DFT results

Ca3Cr2Si3O12 (space group Ia-3d) was studied in LDA, where its unit cell volume (160 atoms) equals 1658 Å³ and its volume per atom equals 10.36 Å³.